{"formula": "SiO2", "sg": "#5", "xc": "Tersoff (force field)", "unit cell volume [Å³]": 449.7, "number of formula units Z": 8, "volume per atom [Å³]": 18.74}